First-principles data

crystal & symmetry & method & result \\
\hline
Sb2Te2Se & R3m & r²SCAN+rVV10 & CV at 50 K 73.0 J/(mol K); CV at 100 K 106.5 J/(mol K); CV at 200 K 119.5 J/(mol K); CV at 298 K 122.5 J/(mol K); CV at 600 K 124.0 J/(mol K); CV at 1000 K 124.5 J/(mol K) \\
Pd6FeSc & Fm-3m & r2SCAN & hull distance 24 meV/atom; atomisation energy per atom 4.65 eV/atom; DOS at EF 0.49 per eV per atom; γ_band 9.28 mJ/(mol K²); density 10.2 g cm⁻³ \\